Formula	Symmetry	Case	Method	Remark	Result
orthorhombic intermetallic Ta2Ir5Co	Amm2, no. 38	+0.5% equibiaxial strain in (001)	r²SCAN	-	volume 14.6 Å^3/atom
orthorhombic BaAgSO	Pmmm, no. 47	-	MACE-MPA-0 (machine-learned potential)	doubtful: the cell and its end members may not have kept one structure	BaAgO2–BaAgS2 mixing energy (P4/mmm endmembers as reference) 102.2 meV atom⁻¹
Ca5Au2Cd	I4/mcm	-	r²SCAN	-	number of 5d electrons per gold atom in filled states 9.9; E_F-referenced center of mass of the occupied Au 5d partial DOS -4.92 eV; number of 4d electrons per cadmium atom in filled states 10; E_F-referenced center of mass of the occupied Cd 4d partial DOS -8.89 eV
Mg3IrAu2	P4/mmm	(110) surface, 11.0 Å film	HSE03	-	computed VBM–CBM gap 0.00 eV
WAl5	R-3c	-	LDA	-	density of states N(E) averaged over approximately E_F ± 0.4 eV 0.264 states/eV per atom
rhombohedral RbU(BO3)2	R-3, no. 148	-	r²SCAN+U	-	electron effective mass m* 2.20 m0
monoclinic PbC10N2H8Br2	C2/m, no. 12	conduction electrons	r²SCAN + spin-orbit coupling	-	Seebeck coefficient α for a doping density of 1e+18/cm³ at 300 K -627 uV/K; Seebeck coefficient α for a doping density of 1e+19/cm³ at 300 K -428 uV/K; Seebeck coefficient α for a doping density of 1e+20/cm³ at 300 K -234 uV/K; Seebeck coefficient α for a doping density of 1e+21/cm³ at 300 K -58 uV/K
monoclinic gadolinium lutetium oxide (Gd3Lu13O24)	C2, no. 5	155Gd Mössbauer resonance	r²SCAN	-	⟨δ⟩ relative to the SmPd3 source 0.47 mm/s